Simulation summary

MgGa2Te4 (I-4)
functional: evGW0 from r²SCAN
smallest direct gap from eigenvalue self-consistent GW0: 2.93 eV

chalcopyrite BeSiAs$_{2}$
functional: evGW0 from r²SCAN
smallest direct gap from eigenvalue self-consistent GW0: 2.01 eV